First-principles data

crystal & space group & theory & remark & result \\
\hline
Ba$_{8}$Hf$_{3}$Nb$_{4}$O$_{24}$ & Pm$\bar{3}$m & HSE06 hybrid DFT & - & ΔE$_{f}$ -3.14 eV atom⁻¹ \\
Ag$_{2}$MgP$_{2}$S$_{6}$ & C2/c & r2SCAN+rVV10 & - & shear elastic modulus 18 GPa; Young's modulus 48 GPa \\
non-crystalline Ga$_{0.17}$Ge$_{0.45}$Te$_{0.12}$Se$_{0.26}$ & - & r2SCAN+rVV10 & a learned potential made the glass; this method failed its lab check; its conductivities tend to be low & Allen–Feldman (AF) thermal conductivity at room temperature 0.232 W/m-K; heat diffusivity at room temperature 0.154 mm²/s \\
C8H2Cu2O6 & R-3 & HSE06 hybrid DFT & - & calculated direct band gap 2.52 eV \\